Formula & Space group & Case & Method & Result \\
\hline
monoclinic Nb$_5$Sn & C2/m & - & r²SCAN & bulk modulus 168 GPa \\
tetragonal AgCu$_2$NbSe$_4$ & P-42m & CB electrons & HSE06 + spin-orbit coupling & Seebeck coefficient at 600 K (doping 1e+18 per cm³) -624 μV/K; Seebeck coefficient at 600 K (doping 1e+19 per cm³) -427 μV/K; Seebeck coefficient at 600 K (doping 1e+20 per cm³) -243 μV/K; Seebeck coefficient at 600 K (doping 1e+21 per cm³) -110 μV/K \\